Calculations on BaGeSi (P2/c, no. 13) (2/2 SL) with LDA yield a density of states within about 0.4 eV of the Fermi level of 0.262 states/eV per atom.
With HSE06, we obtain for a neutral Sr monovacancy (V_{Sr}) in BiO6Sr3 (R-3, no. 148) (40-atom host supercell) a density of states within about 0.4 eV of the Fermi level of 0.650 states/eV per atom.
With vdW-DF2, we obtain for a Ti substitutional on Sc (Ti_{Sc}) in LaScZn4 (F-43m, no. 216) (1-in-4 replacement) a density of states within about 0.4 eV of the Fermi level of 0.713 states/eV per atom, a spin polarisation near the Fermi level of 9.84 %, a net spin moment of the cell of 2.046 μB and a largest spin moment on one atom of 1.511 μB.
With HSE06, we obtain for a neutral vanadium monovacancy (v_{V}) in C4Hf3V (Pm-3m, no. 221) (32-atom host supercell) a density of states within about 0.4 eV of the Fermi level of 0.198 states/eV per atom.
Calculations on In3NAsSb (Cm) with HSEsol yield a density of states within about 0.4 eV of the Fermi level of 0.147 states/eV per atom.
With r²SCAN, we obtain for Pd3Pt2Ni3 (R3m) (spins ferromagnetic) a density of states within about 0.4 eV of the Fermi level of 0.762 states/eV per atom, a spin polarisation near the Fermi level of -37.11 % and a largest spin moment on one atom of 1.077 μB.
Calculations on a Pb substitutional on Sn (Pb_{Sn}) in Ca5SbSn2 (Fmmm, no. 69) (1-in-8 replacement) with r2SCAN-L yield a density of states within about 0.4 eV of the Fermi level of 0.312 states/eV per atom.
With PBEsol, we obtain for a Ca substitutional on W (Ca_{W}) in tungsten diphosphide (Cmc2_1, no. 36) (1-in-12 replacement) a density of states within about 0.4 eV of the Fermi level of 0.238 states/eV per atom.
With HISS, we obtain for Y3Co2Ni (P4/mmm) a density of states within about 0.4 eV of the Fermi level of 0.419 states/eV per atom, a spin polarisation near the Fermi level of 22.29 % and a largest spin moment on one atom of 1.585 μB.
Calculations on ZrVN2 (P3m1) with PBEsol yield a density of states within about 0.4 eV of the Fermi level of 0.637 states/eV per atom.
Calculations on a neutral Ta vacancy in TaNb2W4Mo (Pmmm) (32-atom cell) with r²SCAN yield a density of states within about 0.4 eV of the Fermi level of 0.595 states/eV per atom.
Calculations on a Sb substitutional on Zr (Sb_{Zr}) in ordered Zr0.5Ti0.5Se2 (P2/m, no. 10) (1-in-4 replacement) with HSE06 yield a density of states within about 0.4 eV of the Fermi level of 0.178 states/eV per atom.